DFT results

At the r2SCAN+U level, monoclinic AgCrO2F2 (space group #11) shows an average spin moment per Cr atom including induced moments of 1 μ_B.

At the r2SCAN+U+rVV10 level, rhombohedral NiS2O6 (space group #146) shows an average spin moment per Ni atom including induced moments of 2 μ_B.

At the DFT (r2SCAN) level, orthorhombic MnSbSe2Br (space group #62) shows an average spin moment per Mn atom including induced moments of 4.93 μ_B.

At the DFT (r2SCAN) level, tetragonal Y5Zr4Co4 (space group #87) shows an average spin moment per Co atom including induced moments of 0.83 μ_B.

At the r2SCAN+U level, PdF2-type NiF2 (space group Pa-3) shows an average spin moment per Ni atom including induced moments of 2 μ_B.

At the r2SCAN+U level, monoclinic Ba3Ti2VO9 (space group #12) shows an average spin moment per V atom including induced moments of 1 μ_B.

According to DFT (r2SCAN), Na3Cr3SiS8 (space group R-3m) has an average spin moment per Cr atom including induced moments of 3 μ_B.

At the r2SCAN+U level, K2MoF5 (space group C2/c) shows an average spin moment per Mo atom including induced moments of 3 μ_B.

At the r2SCAN+rVV10 level, C10H12FeN6O2PdS4 (space group P-1) shows an average spin moment per Fe atom including induced moments of 4 μ_B.

At the DFT (r2SCAN) level, Ca2CoAgN (space group P4/mmm) shows an average spin moment per Co atom including induced moments of 0.67 μ_B.

At the r2SCAN+U level, weberite-type Na2NiGaF7 shows an average spin moment per Ni atom including induced moments of 2 μ_B.

At the DFT (r2SCAN) level, GaV2O4 (space group I41/amd) shows an average spin moment per V atom including induced moments of 2.32 μ_B.

At the DFT (r2SCAN) level, manganese aluminate spinel shows an average spin moment per Mn atom including induced moments of 4.97 μ_B.

At the r2SCAN+U level, cubic Eu3InO (space group #221) shows an average spin moment per Eu atom including induced moments of 7.32 μ_B.

At the r2SCAN+U level, monoclinic Na2MnSiO4 (sodium manganese silicate) (space group #7) shows an average spin moment per Mn atom including induced moments of 5 μ_B.

At the DFT (r2SCAN) level, monoclinic Zr2Cr3Mn (space group #12) shows an average spin moment per Mn atom including induced moments of 2.11 μ_B.

According to DFT (r2SCAN), tetragonal Mg6ZnCrO8 (space group #123) has an average spin moment per Cr atom including induced moments of 3.97 μ_B.

According to DFT (r2SCAN), tetragonal Ta2FePd (space group #123) has an average spin moment per Fe atom including induced moments of 1.3 μ_B.

According to r2SCAN+U, rhombohedral CoW3(PO4)6 (space group #146) has an average spin moment per Co atom including induced moments of 3 μ_B.

According to DFT (r2SCAN), cubic NbVCrFe (space group #216) has an average spin moment per V atom including induced moments of 1.53 μ_B, an average spin moment per Cr atom including induced moments of 1.12 μ_B and an average spin moment per Fe atom including induced moments of 1.5 μ_B.

At the DFT (r2SCAN) level, monoclinic Cs2KCu2Br6 (space group #12) shows an average spin moment per Cu atom including induced moments of 0.50 μ_B.

At the r2SCAN+U level, cubic Ra2NiWO6 (space group #225) shows an average spin moment per Ni atom including induced moments of 2 μ_B.

At the DFT (r2SCAN) level, orthorhombic Cr2ZrO7 (space group #58) shows an average spin moment per Cr atom including induced moments of 1 μ_B.

According to r2SCAN+U, monoclinic Gd2V2O7 (space group #5) has an average spin moment per V atom including induced moments of 1 μ_B.

According to DFT (r2SCAN), orthorhombic LaY2Pd (space group #62) has an average spin moment per La atom including induced moments of 0.33 μ_B and an average spin moment per Y atom including induced moments of 0.28 μ_B.

According to r2SCAN+U+rVV10, orthorhombic CsFeCl4 (cesium tetrachloroferrate(III)) (space group #62) has an average spin moment per Fe atom including induced moments of 5 μ_B.

At the DFT (r2SCAN) level, triclinic Sr2AgZnF8 (space group #2) shows an average spin moment per Ag atom including induced moments of 1 μ_B.

At the DFT (r2SCAN) level, cubic Ba2BiFeO6 (space group #225) shows an average spin moment per Fe atom including induced moments of 4.73 μ_B.

At the r2SCAN+U+rVV10 level, FrVBr3 (space group P63/mmc) shows an average spin moment per V atom including induced moments of 3 μ_B.

At the r2SCAN+U level, cubic Sr4MnTi3O12 (space group #229) shows an average spin moment per Mn atom including induced moments of 3 μ_B.

According to r2SCAN+U, monoclinic Ca2InMoO6 (space group #12) has an average spin moment per Mo atom including induced moments of 1 μ_B.

At the DFT (r2SCAN) level, monoclinic BaYMnTe4 (space group #11) shows an average spin moment per Mn atom including induced moments of 4.84 μ_B.